rhombohedral CuN₂P [R3̄m] / r2SCAN meta-GGA / cell volume V (hexagonal axes) 107.9 Å³ / number of atoms in the cell 12
tetragonal AsBaFe₂Sb [I4mm] / PET-OMat-S (machine-learned potential) / conventional cell volume 222.2 Å³ / number of formula units Z 2
tetragonal CuNb₂ [P4/mmm] / revPBE / unit cell volume 55.43 Å³ / number of atoms in the cell 3 / volume per atom 18.48 Å³
tetragonal ScSiZr₂ [I4̄m2] / DFT-LDA / conventional cell volume 149.1 Å³ / number of formula units Z 2 / volume per atom 18.63 Å³
hexagonal GaMgSc [P6̄2m] / r2SCAN meta-GGA / unit-cell volume 179.0 Å³ / number of atoms in the cell 9
monoclinic B₃Cd₄LuO₁₀ [Cm] / GGA-PBEsol / volume of the conventional unit cell 419.0 Å³ / number of atoms in the cell 36
tetragonal Br₃O₃Ta₂ [P4/mmm] / HSE06 hybrid DFT / volume of the conventional unit cell (32 atoms) 961.6 Å³
YMgPtIn4 [P4/mmm] / r2SCAN meta-GGA / conventional cell volume 160.7 Å³ / number of formula units Z 1
B2 CoTi [Pm-3m] / r2SCAN meta-GGA / unit cell volume 26.69 Å³ / number of atoms in the cell 2
monoclinic Mo₂O₁₂Y₅ [C2/m] / GGA-PBEsol / unit cell volume 491.9 Å³ / number of atoms in the cell 38
w-BN [P63mc] / PET-OMat-S (machine-learned potential) / unit cell volume 23.86 Å³ / number of formula units Z 2
rhombohedral InNaSe₂ [R3̄m] / GGA-PBEsol / cell volume V (hexagonal axes, 12 atoms) 285.5 Å³